With HSE06, we obtain for the point defect Ce(W) in non-crystalline O-W (25 at.% W, balance O) (remark: this method failed its lab check; a learned potential made the glass) a σ of ε(0/-1) − E_VBM over sites of 0.15 eV, a σ of ε(-1/-2) − E_VBM over sites of 0.08 eV, a σ of ε(-2/-3) − E_VBM over sites of 0.42 eV and a σ of ε(0/-2) − E_VBM over sites of 0.07 eV.